Computed values

When AlB2-type NbB<sub>2</sub> is calculated with optB88-vdW, the DOS within ~0.4 eV of E<sub>F</sub> is 0.352 states/eV per atom. We ran r2SCAN on the Hf<sub>Ti</sub> defect (next to 4 Pt, 4 Ti and 4 Zn) in Ti<sub>3</sub>Pt<sub>2</sub>Zn in Pmma, #51 (1 in every 12 substituted) and found that its DOS within ~0.4 eV of E<sub>F</sub> is 0.633 states/eV per atom and its spin polarization near the Fermi level is 8.31 %. When Zr<sub>2</sub>Mn<sub>2</sub>GaGeC<sub>2</sub> in P3m1, #156 (2/2 SL) is calculated with r2SCAN, the DOS within ~0.4 eV of E<sub>F</sub> is 0.464 states/eV per atom, the spin polarization near the Fermi level is 6.06 % and the maximum local spin moment is 3.319 Bohr magnetons. When Ni3Pd3Cd2 in P-3m1 (2 + 2 superlattice) is calculated with rev-vdW-DF2, the DOS within ~0.4 eV of E<sub>F</sub> is 0.993 states/eV per atom, the spin polarization near the Fermi level is -38.70 % and the maximum local spin moment is 0.516 Bohr magnetons. We ran HSE06 on As substituting for Nb in WC-type NbN in P-6m2 (1 in 18) and found that its DOS within ~0.4 eV of E<sub>F</sub> is 0.086 states/eV per atom. We ran r2SCAN+D3(BJ) on C<sub>8</sub>H<sub>6</sub>N<sub>2</sub>O<sub>2</sub>Te<sub>4</sub> in P-1, #2 (+1.5% (010) biaxial strain) and found that its DOS within ~0.4 eV of E<sub>F</sub> is 0.088 states/eV per atom, its strain energy is 0.536 meV/atom and its average in-plane normal stress (+ tensile, − compressive) is 0.338 GPa. When the Au<sub>Pt</sub> defect (next to 3 Ca, 4 Pt, 3 Sn and 1 Y) in CaYPt<sub>4</sub>Sn<sub>2</sub> in P-6m2, #187 (1 in every 16 substituted) is calculated with AM05, the DOS within ~0.4 eV of E<sub>F</sub> is 0.470 states/eV per atom. We ran PBEsol on the v<sub>Zn</sub>[0] defect in ZrZn<sub>3</sub> in Pm-3m, #221 (supercell of 32 atoms) and found that its DOS within ~0.4 eV of E<sub>F</sub> is 0.608 states/eV per atom. We ran HSE06 on TiTe in Pnma, #62 and found that its DOS within ~0.4 eV of E<sub>F</sub> is 0.362 states/eV per atom and its maximum phonon frequency at Γ (simulation cell) is 273.3 cm⁻¹. We ran vdW-DF-cx on Ca<sub>2</sub>AgMg in P2<sub>1</sub>/m, #11 and found that its DOS within ~0.4 eV of E<sub>F</sub> is 0.759 states/eV per atom. We ran r2SCAN on MgHf<sub>4</sub>TiNi<sub>6</sub> in Imm2, #44 (-0.5% (001) biaxial strain) and found that its DOS within ~0.4 eV of E<sub>F</sub> is 0.702 states/eV per atom, its strain energy is 0.539 meV/atom and its average in-plane normal stress (+ tensile, − compressive) is -0.988 GPa. We ran vdW-DF-cx on Ti<sub>2</sub>AlN in R3m, #160 and found that its DOS within ~0.4 eV of E<sub>F</sub> is 0.451 states/eV per atom. We ran r2SCAN on the In<sub>Ge</sub> defect in Ti<sub>5</sub>Ge<sub>3</sub> in P-31m, #162 (1 in every 18 substituted) and found that its DOS within ~0.4 eV of E<sub>F</sub> is 0.680 states/eV per atom. We ran HSEsol on ScZrCoZn in F-43m, #216 and found that its DOS within ~0.4 eV of E<sub>F</sub> is 0.440 states/eV per atom. When La<sub>2</sub>Pd<sub>3</sub>IrSn<sub>4</sub> in C222, #21 is calculated with r2SCAN, the DOS within ~0.4 eV of E<sub>F</sub> is 0.553 states/eV per atom. We ran HSE06 on WSi<sub>2</sub> in Pnma, #62 (-0.8% (001) biaxial strain) and found that its DOS within ~0.4 eV of E<sub>F</sub> is 0.069 states/eV per atom, its strain energy is 2.758 meV/atom and its average in-plane normal stress (+ tensile, − compressive) is -3.975 GPa. We ran r2SCAN on Ru substituting for Pd in PdAl2 in Fm-3m (1 in 16) and found that its DOS within ~0.4 eV of E<sub>F</sub> is 0.360 states/eV per atom. When ordered PdAl<sub>0.75</sub>In<sub>1.25</sub> in P-43m, #215 is calculated with TM, the DOS within ~0.4 eV of E<sub>F</sub> is 0.402 states/eV per atom and the alloy formation enthalpy from the Fm-3m parent compounds PdAl<sub>2</sub> and PdIn<sub>2</sub> is 55.86 meV/atom. We ran LDA on Y<sub>3</sub>ScGe<sub>4</sub> in Cm, #8 and found that its DOS within ~0.4 eV of E<sub>F</sub> is 0.535 states/eV per atom. We ran PBEsol on MoWCoNi<sub>2</sub>Si<sub>4</sub> in C2, #5 (at a pressure of 12 GPa) and found that its DOS within ~0.4 eV of E<sub>F</sub> is 0.489 states/eV per atom. We ran WC on WRuPtNi in Pmmm and found that its DOS within ~0.4 eV of E<sub>F</sub> is 0.857 states/eV per atom. We ran HSE06 on Ta<sub>6</sub>FeRu in C2/m, #12 (2/2 SL) and found that its DOS within ~0.4 eV of E<sub>F</sub> is 0.499 states/eV per atom. When Ba<sub>3</sub>PtAu<sub>2</sub>As<sub>3</sub> in R32, #155 is calculated with r2SCAN+D3(BJ), the DOS within ~0.4 eV of E<sub>F</sub> is 0.233 states/eV per atom and the alloy formation enthalpy from the P-6m2 parent compounds BaAuAs and BaPtAs is -10.57 meV/atom. We ran HSE06 on WTiGeSi<sub>3</sub> in P4/mmm, #123 and found that its DOS within ~0.4 eV of E<sub>F</sub> is 0.258 states/eV per atom. When Ta<sub>8</sub>CaPd<sub>7</sub> in Amm2, #38 (dopants far apart) is calculated with r2SCAN (remark: doubtful: the average over energy may be far from the value at the Fermi level itself, and can even change the other way), the DOS within ~0.4 eV of E<sub>F</sub> is 0.755 states/eV per atom. When SrAgAl<sub>5</sub>Ga in P4mm, #99 is calculated with HSE06, the DOS within ~0.4 eV of E<sub>F</sub> is 0.234 states/eV per atom and the alloy formation enthalpy from the P4/mmm parent compounds SrAgAl<sub>6</sub> and SrAgGa<sub>6</sub> is -36.99 meV/atom. We ran LDA on Pd<sub>6</sub>NiAu<sub>2</sub>Sn<sub>6</sub> in P3m1, #156 and found that its DOS within ~0.4 eV of E<sub>F</sub> is 0.407 states/eV per atom. We ran mBEEF on Sc<sub>6</sub>As<sub>3</sub>TeSe<sub>2</sub> in C2/m, #12 and found that its DOS within ~0.4 eV of E<sub>F</sub> is 0.442 states/eV per atom. When a Bi atom occupying an Ir lattice site in NiAs-type IrSn (16.7% Bi) is calculated with rev-vdW-DF2, the DOS within ~0.4 eV of E<sub>F</sub> is 0.602 states/eV per atom. When Ce substituting for Ti in C54 TiSi2 in Fddd (1 in 12) is calculated with PBEsol, the DOS within ~0.4 eV of E<sub>F</sub> is 0.493 states/eV per atom. We ran OFR2 on the As<sub>Si</sub>[0] defect in Ti<sub>2</sub>SiAs<sub>3</sub> in P-4m2, #115 (supercell of 48 atoms) and found that its DOS within ~0.4 eV of E<sub>F</sub> is 0.340 states/eV per atom. When Y<sub>2</sub>Ag<sub>2</sub>SiGe in P-6m2, #187 (1/1 SL) is calculated with AM05, the DOS within ~0.4 eV of E<sub>F</sub> is 0.391 states/eV per atom.